1. chalcopyrite-type CuPN<sub>2</sub>: r²SCAN net moment per formula unit 0.00 μB
2. Co<sub>6</sub>Ge<sub>2</sub>B in No. 38: r²SCAN net moment per formula unit 0.00 μB
3. pyrite TiO<sub>2</sub>: r²SCAN net moment per formula unit 0.00 μB
4. perovskite NiLaO<sub>3</sub> in No. 167: r2SCAN+rVV10 net moment per formula unit 0.00 μB
5. AlOs<sub>3</sub>Tc<sub>4</sub> in No. 2: r²SCAN net moment per formula unit 0.00 μB
6. Co<sub>2</sub>Ru<sub>3</sub>Ta in No. 187: LDA (remark: another spin order may be lower) net moment per formula unit 2.10 μB
7. UNaRbBr<sub>6</sub> in No. 163: r2SCAN+U net moment per formula unit 2.00 μB
8. Na<sub>5</sub>H<sub>13</sub>C<sub>4</sub>P<sub>2</sub>O<sub>16</sub> in No. 15: r²SCAN net moment per formula unit 0.00 μB
9. Ba2AsN2 in C2/m: r2SCAN+rVV10 net moment per formula unit 0.00 μB
10. MnLi<sub>3</sub>K<sub>2</sub>O<sub>4</sub> in No. 2: r2SCAN+U net moment per formula unit 0.00 μB
11. PtCuF4 in Immm: LDA+SOC net moment per formula unit 0.35 μB
12. YbO(OH) in P21/m: r²SCAN net moment per formula unit 0.00 μB
13. VPS<sub>3</sub> in No. 12: HSE06+D3 net moment per formula unit 0.00 μB
14. Mo2As3 in C2/m: r²SCAN net moment per formula unit 0.00 μB
15. PbCoMn in No. 216: LDA (remark: another spin order may be lower) net moment per formula unit 3.40 μB
16. CsCuRhF6 in Imma: r2SCAN+U net moment per formula unit 0.00 μB